DFT results

PBE+U gives CuZnO2 (P-6m2) (remark: doubtful) a total spin moment of 0.00 μB per formula unit.
r2SCAN meta-GGA gives Sr8Be2GeSi5B4O28 (P-4) a total spin moment of 0.00 μB per formula unit.
r2SCAN+rVV10 gives GaSnO2 (P63/mmc) a total spin moment of 0.00 μB per formula unit.
r2SCAN meta-GGA predicts that LaAc2V2N6 (P4/nmm) has a total spin moment of 0.00 μB per formula unit.